First-principles data

At the PBEsol+DMFT level, CuNb$_{2}$S$_{5}$O (P1, triclinic) shows an electronic heat capacity coefficient γ of 5.940 mJ/(mol K²). According to PBEsol+DMFT, CrMn$_{2}$Al (P4/mmm, tetragonal) has an electronic heat capacity coefficient γ of 13.688 mJ/(mol K²). According to PBEsol+DMFT, Ti$_{2}$VMoS$_{8}$ (Pmm2, orthorhombic) has an electronic heat capacity coefficient γ of 7.37 mJ/(mol K²). At the PBEsol+DMFT level, ZnCo$_{2}$Ga (Fm$\bar{3}$m, cubic) shows an electronic heat capacity coefficient γ of 6.448 mJ/(mol K²).